First-principles data

hexagonal MnDyO$_3$ [P6$_3$cm] by r2SCAN+U -> bulk modulus B 169 GPa; vs experiment: MnDyO3 (orthorhombic distorted perovskite, Pnma): bulk modulus 192 GPa (powder, 298 K, Birch-Murnaghan fit, synchrotron high-pressure XRD)
monoclinic Zn$_8$Au$_2$Rh [C2/m] by DFT (r2SCAN) -> bulk modulus B 100 GPa
orthorhombic CuZr$_3$O [Cmcm] by DFT (r2SCAN) -> bulk modulus B 150 GPa
triclinic Ti$_2$MgO$_4$ [P1] by r2SCAN+U -> bulk modulus B 166 GPa
hexagonal TiZrAs$_2$ [P-6m2] by DFT-PBEsol -> bulk modulus B 130 GPa
SrZnSi [P63/mmc] by DFT (r2SCAN) -> bulk modulus B 55 GPa
orthorhombic Sc$_3$S$_4$ [Cmmm] by PET-MAD-S 1.6 (machine-learned potential) -> bulk modulus B 73 GPa
FeAl2SnO6 [P1] by r2SCAN+U -> bulk modulus B 202 GPa
Sr3Ir2O9 [R-3c] by DFT (r2SCAN) -> bulk modulus B 91 GPa
ReCl3 [R-3m] by r2SCAN+rVV10 -> bulk modulus B 16 GPa
Y6SbP2S3 [C2/m] by DFT (r2SCAN) -> bulk modulus B 85 GPa
tetragonal GaCuCa$_4$ [I422] by DFT (r2SCAN) -> bulk modulus B 31 GPa
hexagonal PdBaO$_3$ [P6$_3$mc] by DFT (r2SCAN) -> bulk modulus B 70 GPa
CdPbTe2 [P4/mmm] by SG4 -> bulk modulus B 50 GPa
rhombohedral BiTiPb$_2$Se$_6$ [R-3] by PET-OMat-S (machine-learned potential) -> bulk modulus B 36 GPa
monoclinic In$_3$Bi$_2$O$_8$ [C2/m] by DFT (r2SCAN) -> bulk modulus B 123 GPa